At the r2SCAN meta-GGA level, Ba2MgB6O12 (space group R-3) shows a ΔH$_{f}$ of -2.87 eV atom⁻¹.

According to r2SCAN meta-GGA, CrAl$_{4}$ (space group I4/m) has a density of electronic states at ε$_{F}$ of 0.44 per eV per atom.

At the r2SCAN+rVV10 level, rhombohedral BaTiO$_{3}$(11$\bar{2}$0)/cubic SrTiO$_{3}$(110) shows an ideal work of separation of 2.99 J/m^2, a minimum interfacial distance of 2.00 Å and an interface dipole potential of -0.139 eV.

At the HSE06 hybrid DFT level, the point defect O$_\text{As}$ in Mg$_{2}$Si$_{2}$As$_{3}$P (space group C2) (site 2a at 0 0.7 0) shows an ε(+/0) − E$_{v}$ of 1.02 eV, an E$_{c}$ − ε(+/0) of 0.82 eV, an ε(0/-) − E$_{v}$ of 1.04 eV and an E$_{c}$ − ε(0/-) of 0.79 eV.

At the HSE06 hybrid DFT level, Sc$_{5}$GeTe$_{5}$ (space group C2/m) shows a density of states within about 0.4 eV of the Fermi energy of 0.247 states/eV per atom.

At the r2SCAN+rVV10 level, Ta2Se9 (space group P-1) shows a valence-band separation E$_{v1}$ − E$_{v2}$ of 0.03 eV.

According to MACE-MPA-0 (machine-learned potential), HgInAs (space group C2/m) (remark: doubtful) has an average volume per atom of 25.8 Å³ per atom.

According to r2SCAN+rVV10 shifted to the HSE06 gap, Ba3AgUS6 (space group R-3c) has a static refractive index n(0) of 2.37, a high-frequency relative permittivity of 5.60, a refractive index n (λ = 589 nm) of 2.54, a Δn(λ → ∞) of 0.052, a birefringence at a wavelength of 589 nm of 0.089 and an optical absorption edge at 1 μm⁻¹ (direct transitions only) of 2.62 eV.